We ran r2SCAN+U on Zn₂NiV₃O₈ (C2, #5) and found that its average second-order on-site IFC of Zn atoms is 169 N/m, its average second-order on-site IFC of Ni atoms is 210 N/m, its average second-order on-site IFC of V atoms is 300 N/m and its average second-order on-site IFC of O atoms is 214 N/m.